{"formula": "Au4 Ba3 Pt2", "sg": "C2/m, monoclinic", "xc": "r2SCAN", "calculated energy gap [eV]": 0.0}
{"formula": "Ag2 Hg1 S2 Se2 Sn1", "sg": "Fmm2, orthorhombic", "xc": "r2SCAN", "remark": "doubtful: the gap is so narrow that the bands may be crossed or inverted", "calculated energy gap [eV]": 0.0}